Simulation summary

Task: estimate the MS0 result for kesterite-type Cu₂SiTe₄Zn.
Answer: unit-cell volume (Z = 2) 416.5 Å³

Task: estimate the PET-MAD-S 1.6 (machine-learned potential) result for monoclinic CdSb₂ [No. 11].
Answer: unit-cell volume (6 atoms) 170.4 Å³ and volume per atom 28.40 Å³

Q: What does r²SCAN give for orthorhombic Ge₂SiTi₃V₂Zr [No. 38]?
A: The unit-cell volume (18 atoms) is 286.7 Å³.

Task: estimate the PBEsol result for orthorhombic Al₂NiY [No. 63].
Answer: unit-cell volume (Z = 4) 277.7 Å³ and volume per atom 17.36 Å³

Task: estimate the r²SCAN result for tetragonal Al₂CoRh [No. 123].
Answer: unit-cell volume (Z = 1) 49.21 Å³

Task: estimate the HSE06+D3 result for defect chalcopyrite zinc gallium telluride.
Answer: unit-cell volume 403.9 Å³, number of formula units Z 2 and volume per atom 28.85 Å³

Q: What does PBEsol give for orthorhombic ordered ZnS₀.₂Te₀.₈ [No. 44]?
A: The unit-cell volume (20 atoms) is 519.2 Å³ and the volume per atom is 25.96 Å³.

Task: estimate the r²SCAN result for IrNiIn4 [P4/mmm].
Answer: unit-cell volume 123.1 Å³, number of formula units Z 1 and volume per atom 20.52 Å³

Q: What does r²SCAN give for hexagonal B₄TaZr [No. 191]?
A: The unit-cell volume is 57.99 Å³ and the number of formula units Z is 1.

Q: What does PET-OMat-S (machine-learned potential) give for monoclinic Ag₃Mo₅ [No. 12]?
A: The unit-cell volume (16 atoms) is 262.5 Å³.

Task: estimate the r2SCAN+rVV10 result for hexagonal CdPbSe₂ [No. 187].
Answer: unit-cell volume 276.2 Å³ and number of atoms in the cell 8

Task: estimate the r²SCAN result for Zr3Ta2Al [Cmmm].
Answer: unit-cell volume 242.6 Å³, number of atoms in the cell 12 and volume per atom 20.22 Å³

Task: estimate the r2SCAN+rVV10 result for tetragonal Ga₂MgTe₄ [No. 82].
Answer: unit-cell volume (Z = 2) 446.7 Å³

Task: estimate the PBEsol result for Rb4Br3I [Cmmm].
Answer: unit-cell volume 674.9 Å³ and number of atoms in the cell 16

Q: What does r²SCAN give for orthorhombic As₂CeCoRu [No. 67]?
A: The unit-cell volume (Z = 4) is 348.6 Å³ and the volume per atom is 17.43 Å³.

Task: estimate the PBE+D3(BJ) result for hexagonal GaInS₂ [No. 186].
Answer: unit-cell volume 190.6 Å³ and number of formula units Z 2

Q: What does PBEsol give for tetragonal ordered Mo₀.₅W₀.₅O₃ [No. 99]?
A: The unit-cell volume (8 atoms) is 111.5 Å³.

Q: What does PBE give for rhombohedral B₃Na₂Si [No. 166]?
A: The unit-cell volume (hexagonal axes) is 535.7 Å³, the number of atoms in the cell is 36 and the volume per atom is 14.88 Å³.

Q: What does r2SCAN+U+rVV10 give for monoclinic Cl₆MnPt [No. 5]?
A: The unit-cell volume is 381.6 Å³, the number of formula units Z is 2 and the volume per atom is 23.85 Å³.

Task: estimate the PET-MAD-S 1.6 (machine-learned potential) result for Sn3Si3C8 [R3m].
Answer: unit-cell volume (hexagonal axes) 512.1 Å³, number of formula units Z 3 and volume per atom 12.19 Å³

Q: What does r²SCAN give for rhombohedral Hf₂N₃Zn [No. 160]?
A: The unit-cell volume (hexagonal axes, Z = 3) is 214.6 Å³.

Task: estimate the r²SCAN result for trigonal C₃TiV₂ [No. 164].
Answer: unit-cell volume 55.68 Å³, number of formula units Z 1 and volume per atom 9.280 Å³

Q: What does PET-OMAD-S (machine-learned potential) give for orthorhombic Al₂Sn [No. 71]?
A: The unit-cell volume (Z = 2) is 119.7 Å³ and the volume per atom is 19.95 Å³.

Q: What does PBEsol give for trigonal ordered AlAs₀.₈₇₅P₀.₁₂₅ [No. 156]?
A: The unit-cell volume (16 atoms) is 361.4 Å³.